Q: What does r2SCAN meta-GGA give for MgZn4Ga [F-43m]?
A: The Zn 3d PDOS at EF (states/eV/Zn atom) is 0.008, the Ga 4s PDOS at EF (states/eV/Ga atom) is 0.11 and the Ga 4p PDOS at EF (states/eV/Ga atom) is 0.30.

Task: estimate the SevenNet-0 (machine-learned potential) result for Hg5Se4Te [R3m] (+2.4% uniaxial strain along [0001], other dimensions held).
Answer: frequency of the lowest Γ-point optical mode (negative values denote imaginary frequencies) 15.06 cm-1

Task: estimate the r2SCAN meta-GGA result for SrRhO2 [Cmcm].
Answer: resistivity–mean free path product along the worst axis 517 ×10⁻¹⁶ Ω m² and charge-current spin polarization Pj -3 %

Q: What does r2SCAN meta-GGA give for SrCu2Sn2 [C2/m]?
A: The stiffness coefficient c46 is 6.2 GPa.

Task: estimate the r2SCAN+U+rVV10 shifted to the HSE06 gap result for Ni(OH)Cl [R3m].
Answer: RI at 589 nm (polarization ⊥ c) 1.90 and nc(589 nm) 1.88

Task: estimate the r2SCAN meta-GGA result for Gd3ZnO [Pm-3m].
Answer: net magnetization 0.00 μB per atom

Q: What does HSE06 hybrid DFT give for CrAl4 [Im-3m]?
A: The bulk elastic modulus is 99 GPa.

Task: estimate the r2SCAN+U result for Sr2Mn3(HPO4)2(PO4)2 [P21/c].
Answer: upper limit of the phonon spectrum 2643 cm-1, maximum longitudinal phonon frequency at the Gamma point 2643 cm-1, average phonon wavenumber 532 cm-1, first-moment Debye temperature 1021 K, maximum phonon gap 1195 cm-1 and ZPE 99.0 meV/atom

Q: What does r2SCAN+rVV10 give for Sr2YScSe4 [P2/m]?
A: The CIE 1976 lightness is 34, the a* coordinate in CIELAB color space is 22, the b* value is -7 and the C* (CIELAB color) is 23.

Task: estimate the r2SCAN meta-GGA result for Al2(CN2)3 [R-3c].
Answer: largest ωLO among the polar modes 2310 cm-1

Task: estimate the r2SCAN meta-GGA result for the interface between Bi3Lu and HfO2 (remark: a learned potential made the glass).
Answer: Φm of the separated electrode 3.624 eV and work of adhesion Wad for rigid separation 1.332 J m-2

Task: estimate the r2SCAN meta-GGA result for K2IrF6 (potassium hexafluoroiridate(IV)) [P-3m1].
Answer: root-mean-square displacement of potassium along the c axis at 298 K 0.150 Å, r.m.s. amplitude of thermal vibration of K transverse to the c-axis at T = 298 K 0.146 Å, root-mean-square displacement of iridium along the c axis at 298 K 0.116 Å, r.m.s. amplitude of thermal vibration of Ir transverse to the c-axis at T = 298 K 0.109 Å, root-mean-square displacement of fluorine along the c axis at 298 K 0.157 Å and r.m.s. amplitude of thermal vibration of F transverse to the c-axis at T = 298 K 0.160 Å

Q: What does r2SCAN meta-GGA give for CoIrSi [Pnma]?
A: The total DOS at the Fermi energy calculated with SOC is 0.47 per eV per atom and the E_coh (SOC) is 5.67 eV atom⁻¹.

Q: What does r2SCAN meta-GGA give for Ti4N3 [Cmmm]?
A: The phonon energy ħω below which 50% of the resistivity ρ(77 K) arises is 27 meV.

Q: What does optPBE-vdW give for a neutral O_i center in V (vanadium) [Pm-3n] (32-atom simulation cell)?
A: The near-Fermi-level density of states (DOS, window half-width ≈ 0.4 eV) is 1.257 states/eV per atom.

Q: What does r2SCAN+rVV10 with HSE06 band edges give for Te on I's site in HfI4 [C2/c] (site 8f at 0.17 0.12 0.37, in the growth that favours it most)?
A: The defect formation energy of the +1 charge state for EF at the valence band edge is 0.72 eV, the defect formation energy of the 0 charge state for EF at the valence band edge is 1.41 eV and the defect formation energy of the -1 charge state for EF at the valence band edge is 2.67 eV.